DFT results

| crystal | symmetry | case | functional | computed electronic band gap [eV] | lab value |
|---|---|---|---|---|---|
| ordered Sn<sub>0.25</sub>Si<sub>0.75</sub>S<sub>2</sub> | C2 | on the lattice of SnSi3Se8 | PBE0 | 4.24 | - |
| B<sub>4</sub>NiZr | Pbam | - | DFT-r2SCAN | 0.00 | - |
| B<sub>3</sub>Cd<sub>4</sub>LuO<sub>10</sub> | Cm | on the r2SCAN structure | G₀W₀@HSE06 | 4.52 | - |
| C<sub>11</sub>H<sub>20</sub>PPd | P-1 | - | DFT-HSE06 | 3.26 | - |
| Ge<sub>4</sub>MnS<sub>5</sub> | I4 | spins alternating (110) planes | DFT-HSE06 | 0.97 | - |
| CsLaTh2O6 | P21/m | - | DFT-HSE06 | 4.45 | - |
| ordered ZrI<sub>2.5</sub>Cl<sub>0.5</sub> | Amm2 | - | DFT-HSE06 | 0.72 | - |
| Mn2SnCl6 | P-31m | - | DFT-HSE06 | 4.07 | - |
| NaPu4Br10 | I4/m | - | r2SCAN+rVV10 | 0.00 | - |
| GeSi3 | I-42d | (110) surface, 7.8 Å film, hydrogen-capped | HSEsol+SOC | 1.78 | - |
| pyrochlore Cd<sub>2</sub>O<sub>7</sub>Ta<sub>2</sub> | - | - | DFT-r2SCAN | 2.63 | band gap = 3.35 eV |
| ordered Sn<sub>0.5</sub>Ge<sub>0.5</sub>O<sub>2</sub> | Cmmm | +3% biaxial strain in the (001) plane | WC | 0.74 | - |
| Cl<sub>6</sub>KLiSr<sub>2</sub> | R3 | - | DFT-HSE06 | 6.80 | - |
| orthorhombic LaO<sub>3</sub>Rh | - | on the r2SCAN structure | evGW0 | 1.80 | band gap = 1.35 eV |
| AlZnZr<sub>4</sub> | I422 | - | DFT-r2SCAN | 0.00 | - |
| AuFePt<sub>2</sub> | - | film with its surfaces parallel to the (11-20) planes, about 8 Å thick, with Li for the outermost Au | DFT (LDA) | 0.00 | - |
| O<sub>8</sub>P<sub>2</sub>RuTl | R-3 | - | DFT-HSE06 | 1.35 | - |
| CuInTe2 | I-42d | on the r2SCAN+rVV10 structure | r2SCAN0 | 1.85 | band gap = 0.95 eV (chalcopyrite, 298 K) |
| Nb<sub>2</sub>O<sub>5</sub> | Pnma | - | optB86b-vdW | 2.97 | Nb2O5 (phase not stated): band gap = 3.4 eV (n-type) |
| Ge<sub>2</sub>MnSe<sub>4</sub> | Pnma | - | r2SCANh | 1.61 | - |
| Ag<sub>2</sub>CsCuNa<sub>2</sub>Sb<sub>2</sub> | C2/m | - | QSGW | 1.40 | - |
| K<sub>2</sub>NpO<sub>6</sub>Pa | Fm-3m | - | DFT-HSE06 | 2.79 | - |
| O<sub>4</sub>PtZn<sub>2</sub> | Cmmm | - | DFT-PBEsol | 1.11 | - |
| AtKO<sub>6</sub>Pt | P312 | - | DFT-HSE06 | 2.09 | - |